DFT results

1. CsCdH3 (space group Pm-3m, no. 221): PW91 cell volume V 80.30 Å³, number of formula units Z 1
2. Ru2Pt (space group I4/mmm, no. 139): optB86b-vdW cell volume V (6 atoms) 85.05 Å³